We ran r2SCAN+rVV10 on RuPo₂ in No. 162 and found that its magnetic moment is 0.00 μB/formula unit.
When HfZr₂TaTe₂ in No. 99 is calculated with r2SCAN+rVV10 (remark: the magnetic order is undecided), the magnetic moment is 0.00 μB/formula unit.
When DyVO4 in Pbcn is calculated with r2SCAN (remark: 4f moments left out), the magnetic moment is 0.00 μB/formula unit.
When Co5Pd2 in C2/m is calculated with PBEsol (remark: another spin order may be lower), the magnetic moment is 9.34 μB/formula unit.
We ran PBEsol+SOC on MoIr3Co2 in P-6m2 (remark: another spin order may be lower) and found that its magnetic moment is 3.67 μB/formula unit.
When CuSeO₃ in No. 61 is calculated with r2SCAN, the magnetic moment is 0.00 μB/formula unit.
When PbGeF₆ in No. 148 is calculated with r2SCAN, the magnetic moment is 0.00 μB/formula unit.
When ZnCoO₂ in No. 47 is calculated with PBEsol, the magnetic moment is 0.00 μB/formula unit.